Calculated properties

compound, symmetry, method, remark, result
VWCl₆, R3̄, r²SCAN+U, -, magnetic moment 5.00 μB per formula unit
DyNbO₄, P2/c, GGA-PBEsol, another spin order may be lower, net moment 5.00 μB/formula unit
V3Cr2Al, P4/mmm, r²SCAN, -, magnetic moment 0.00 μB per formula unit
Pa₅NpN₆, C2/m, r²SCAN, -, total magnetic moment 0.00 μB per formula unit
Hf₂Sb₃Te, P4mm, r²SCAN+rVV10, -, total spin moment per formula unit 0.00 μB
Ni₃S₂, R32, RPBE, -, total spin moment per formula unit 0.00 μB
CsSn₂Cl₅, Ima2, r²SCAN+rVV10, -, total spin moment per formula unit 0.00 μB
TlYSe₂, R3̄m, r²SCAN+rVV10, -, total magnetic moment per formula unit 0.00 μB
Fe₅Co, P2/m, HSE12s, doubtful: the cell isn't fully relaxed, net magnetic moment 17.61 μB/formula unit
Lu3InO6, R-3, LDA, -, total magnetic moment 0.00 μB/formula unit
CuInSn2SiN4, P-1, r²SCAN+rVV10, -, magnetic moment per formula unit 0.00 μB
CoPdBe₂, P4/mmm, r²SCAN, -, net magnetic moment 0.00 μB per formula unit